Calculated properties

When Sc4VRu5 (space group P4/mmm) is calculated with r²SCAN, the shear modulus G is 73.3 GPa, the E-modulus is 192 GPa, the Poisson ratio is 0.31, the mass per unit volume is 7.81 g/cc, the K is 171 GPa and the universal anisotropic index is 0.43.

We ran r²SCAN with HSE06 band edges on a nitrogen atom occupying an arsenic lattice site in FeAs4 (space group C2221, no. 20) (8c position, (x, y, z) = (0.22, 0.48, 0.7), growth chemical potentials minimizing the defect's E_form) and found that its formation energy with the Fermi level at midgap is 3.02 eV.